Simulation summary

At the r2SCAN+rVV10 level, the (110) surface of WMoAl2 (P4mm) (9.1 Å film) shows a workfunction of 4.57 eV.
According to r2SCAN+U, FeKO3Yb (Cmcm) has a shortest Fe–O bond length of 1.89 Å, a shortest Yb–O bond length of 2.25 Å and a shortest K–O bond length of 2.82 Å.
According to r2SCAN+rVV10, BiO2 (C2/c) has an incompressibility of 93 GPa.
According to PBEsol, TiMnAs2 (P-3m1) has an EPC constant λ for minority-spin electrons of 0.40 and a transport e-ph coupling strength of minority-spin electrons of 0.44.
At the r2SCAN level, crystalline Re3Hf/ZrO2, with 4.5 interfacial O atoms per nm² (remark: a learned potential made the glass; this method failed its lab check) shows an effective gate work function φm,eff of 4.094 eV.
At the r2SCAN+U level, Mg6NiO8 (Fm-3m) shows an αe of 2.10, a polaron binding energy E_pol (electron) of 170 meV, an electron effective mass including polaronic renormalisation of 1.6 m_0, a Fröhlich α (holes) of 4.05, a hole-polaron binding energy Eb of 337 meV and a m_pol (holes) of 13 m_0.
At the r2SCAN+SOC level, electrons in Sn5Se7 (C2/m) (remark: The undoped crystal's own electrons and holes change the coefficient by 10 μV/K or more up to 10²¹ per cm³ at 300 K, up to 10²¹ at 600 K and up to 10²¹ at 900 K, and the second set's often at heavier doping and lower temperature too. Those values, of which some even have their sign reversed, hang on the overlap, and on giving electrons and holes the same relaxation time. r2SCAN can close a real gap. HSE06 gives these bands no gap) shows a thermoelectric power (TEP) at 900 K with doping of 1e+21 per cubic centimetre of -19 μV/K.
At the r2SCAN+rVV10 level, C28H18N4O4S4 (P-1) shows a N 2p electron count per atom (filled states) of 3.5, a normalized first moment of the occupied N 2p projected density of states about the VBM of -5.90 eV, a S 3p electron count per atom (filled states) of 3.8 and a normalized first moment of the occupied S 3p projected density of states about the VBM of -5.09 eV.
According to LDA, Zr2Pt2AlSb (I-42d) (remark: doubtful: it includes the strain energy of another functional's geometry) has a ΔEf of -1.05 eV atom⁻¹.
At the PBEsol level, a sheet of MoSe6VW (remark: doubtful: the moment doesn't fit the electron count, so bands are partly filled on this k-mesh) shows a mean density of states in a window of roughly ±0.4 eV centred on EF of 0.325 states/eV per atom, a spin polarisation of the electronic states near the Fermi level of -16.46 % and a maximum atom-resolved spin moment of 0.635 Bohr magnetons.
According to HSE06, Ge2Se3 (R-3m) has a computed band gap of 0.00 eV. Experimentally, Ge2Se3 (amorphous) has an optical gap of 1.8 eV.
At the r2SCAN level, Au3Cr (Pmmn) shows an average Bader charge of Cr of 1.04 e and an average Bader charge of Au of -0.35 e.